Calculated properties

Crystal  Space group  Theory  Result
Ni2HfSb  #194  DFT-r2SCAN  unit cell volume (8 atoms) 124.5 Å³
MnCoNi2B4  #6  DFT (LDA)  unit cell volume (Z = 1) 60.71 Å³